Computed values

K3TlCu2F9 (C2) by r²SCAN+U -> sizes of spin moments (with spin-orbit coupling, Tl) 0.16 μB, sizes of spin moments (with spin-orbit coupling, Cu) 0.73 μB
tantalum trisulfide (C2/m) by r²SCAN+rVV10 -> plasma frequency along b 3.43 eV, plasma frequency along c 0.70 eV, highest plasma frequency of any direction 3.43 eV
amorphous Hf51Al33Zr16 oxide by r²SCAN with HSE06's shift (remark: a learned potential made the glass) -> theoretical Tauc gap 5.471 eV, refractive index at 633 nm 2.016
SrCuIn<sub>4</sub> (Cmcm), non-spin-polarized by r²SCAN -> volume 24.3 Å³/atom